Hg2ZnTe3 [Cc], (101) surface | r2SCAN+rVV10 | specific surface energy 0.31 J/m^2
Th2Co2In [P4/mbm], (110) surface, no spin | DFT (r2SCAN) | specific surface energy 1.34 J/m^2
Sr$_{3}$YMg$_{4}$(101) surface [P4/mmm], outermost layer half a plane of Y, subsurface Mg | DFT (r2SCAN) | specific surface energy 0.71 J/m^2
GdCuAl3 [I4mm], (103) surface | DFT (r2SCAN) | specific surface energy 1.50 J/m^2
Sr$_{2}$GaSbO$_{6}$(11-20) surface [R-3] | DFT (r2SCAN) | specific surface energy 1.42 J/m^2
Ca2GeO4 [P-3m1], (11-21) surface | DFT (r2SCAN) | specific surface energy 1.14 J/m^2
CsVSSe$_{2}$(010) surface [P-1], 13.1-Å-thick slab | DFT-PBEsol | specific surface energy 0.29 J/m^2
Fe$_{7}$Al$_{12}$(01-1) surface [P-1] | DFT-PBEsol | specific surface energy 2.00 J/m^2
CaY$_{2}$Au$_{3}$(110) surface [P4/mmm], 10.1-Å-thick slab | DFT (r2SCAN) | specific surface energy 0.93 J/m^2
Zr$_{2}$Co$_{2}$In(211) surface [P4/mbm] | DFT (r2SCAN) | specific surface energy 1.88 J/m^2
PdSb$_{2}$(100) surface [Pa-3], outermost layer Sb, subsurface Pd | DFT (r2SCAN) | specific surface energy 0.61 J/m^2
Cd3Zn2TeSe4 [P1], (2-12) surface | r2SCAN+rVV10 | specific surface energy 0.47 J/m^2